Computed values

La4Al3O10 (I4/mmm) | DFT-r2SCAN | mean Bader charge (La): 2.00 e | mean Bader charge (Al): 2.59 e | mean Bader charge (O): -1.58 e
CaNi5In (R-3m) | DFT-r2SCAN | mean Bader charge (Ca): 1.33 e | mean Bader charge (Ni): -0.32 e | mean Bader charge (In): 0.26 e
ordered RuI$_{2.5}$Br$_{0.5}$ (Amm2) | r²SCAN+rVV10 | mean Bader charge (Ru): 0.51 e | mean Bader charge (I): -0.14 e | mean Bader charge (Br): -0.32 e
CdHg$_{2}$STe$_{2}$ (Cmc2$_{1}$) | r²SCAN+rVV10 | mean Bader charge (Hg): 0.28 e | mean Bader charge (Cd): 0.78 e | mean Bader charge (Te): -0.29 e | mean Bader charge (S): -0.76 e
Cr$_{4}$RhTa$_{5}$ (P4/mmm) | DFT-r2SCAN | mean Bader charge (Ta): 0.49 e | mean Bader charge (Cr): -0.29 e | mean Bader charge (Rh): -1.26 e
Ge$_{2}$IrPdY (I-4m2) | DFT-r2SCAN | mean Bader charge (Y): 1.78 e | mean Bader charge (Ir): -1.03 e | mean Bader charge (Pd): -0.54 e | mean Bader charge (Ge): -0.10 e
Cs$_{3}$H$_{7}$Pd (P4/mbm) | DFT-r2SCAN | mean Bader charge (Cs): 0.80 e | mean Bader charge (Pd): 0.20 e | mean Bader charge (H): -0.37 e
Ag$_{2}$F$_{3}$Na (Pmmn) | DFT-r2SCAN | mean Bader charge (Na): 0.90 e | mean Bader charge (Ag): 0.73 e | mean Bader charge (F): -0.78 e